DFT results

Within DFT-r2SCAN, rhombohedral IrCsS2 (R-3m, #166) is found to have a unit cell volume (hexagonal axes, 12 atoms) of 268.8 Å³.

Within r²SCAN+D4, orthorhombic As2Se2S (Pnma, #62) is found to have a volume of the unit cell (Z = 4) of 491.6 Å³ and a volume per atom of 24.58 Å³.

Within DFT-r2SCAN, tetragonal Sn4RhNi3La2 (P-4m2, #115) is found to have a volume of the conventional unit cell (Z = 1) of 206.9 Å³ and a volume per atom of 20.69 Å³.

Within DFT-r2SCAN, rhombohedral cadmium hafnate (R-3, #148) is found to have a volume of the unit cell (hexagonal axes) of 394.1 Å³ and a number of formula units Z of 6.

Within DFT (LDA), tetragonal GaIn2P3 (I-4m2, #119) is found to have a unit cell volume of 276.1 Å³, a number of atoms in the cell of 12 and a volume per atom of 23.01 Å³.

tetragonal Ba8Sb4OH2 (I4/mmm, #139) was studied in MACE-MPA-0 (machine-learned potential), where its unit cell volume equals 1052 Å³ and its number of formula units Z equals 2.

Within r²SCAN+U, monoclinic Nb3TaNi4Sb4O24 (P2, #3) is found to have a conventional cell volume of 405.7 Å³ and a number of formula units Z of 1.

orthorhombic SiGeO4 (Cmmm, #65) was studied in SevenNet-0 (machine-learned potential), where its unit cell volume equals 106.4 Å³ and its number of formula units Z equals 2.

tetragonal La2Ge3N4 (P-42_1m, #113) was studied in DFT-r2SCAN, where its cell volume V (18 atoms) equals 299.7 Å³.

Tc (P-3m1) was studied in DFT (LDA), where its conventional cell volume equals 69.05 Å³ and its number of atoms in the cell equals 5.

monoclinic Ga2SrGe2O8 (C2/c, #15) was studied in DFT-r2SCAN, where its volume of the unit cell (104 atoms) equals 1563 Å³.

CuHgBeGaTe4 (I-4) was studied in r²SCAN+rVV10, where its volume of the unit cell (Z = 2) equals 438.6 Å³ and its volume per atom equals 27.41 Å³.

tetragonal Rh2RuCa4H12 (I4/mmm, #139) was studied in DFT-r2SCAN, where its cell volume V (38 atoms) equals 380.0 Å³.

hexagonal LiNa2SbO4 (P-6m2, #187) was studied in r²SCAN+D3(BJ), where its conventional cell volume equals 99.97 Å³ and its number of atoms in the cell equals 8.

Cu3VSe4 (Fmm2) was studied in DFT-r2SCAN, where its cell volume V (Z = 4) equals 673.9 Å³.

double perovskite NbAlCa2O6 was studied in DFT-HSE06, where its volume of the unit cell equals 220.4 Å³ and its number of atoms in the cell equals 20.

Within r²SCAN+D3(BJ), Sn3SSe5 (P3m1) is found to have a volume of the unit cell of 231.6 Å³, a number of atoms in the cell of 9 and a volume per atom of 25.73 Å³.

Within optB86b-vdW, hexagonal MgK2SbI (P6_3/mmc, #194) is found to have a cell volume V (Z = 2) of 374.6 Å³ and a volume per atom of 37.46 Å³.

ScGaP2 (R-3m) was studied in DFT-PBEsol, where its conventional cell volume (hexagonal axes) equals 210.1 Å³ and its number of atoms in the cell equals 12.

Within rev-vdW-DF2, tetragonal YSbTe (P4/nmm, #129) is found to have a unit-cell volume of 167.4 Å³, a number of atoms in the cell of 6 and a volume per atom of 27.90 Å³.

corundum-type vanadium(III) oxide was studied in BEEF-vdW, where its unit cell volume (hexagonal axes, Z = 6) equals 308.9 Å³.

Within PET-OMat-S (machine-learned potential), AuCu4Al5 (Cm) is found to have a unit-cell volume of 295.3 Å³ and a number of atoms in the cell of 20.

Within DFT (LDA), Mo (Im-3m) is found to have a unit cell volume (2 atoms) of 29.99 Å³ and a volume per atom of 14.99 Å³.

NiPt2Cu (Pmmm) was studied in DFT-HSE06, where its unit cell volume equals 54.40 Å³ and its number of formula units Z equals 1.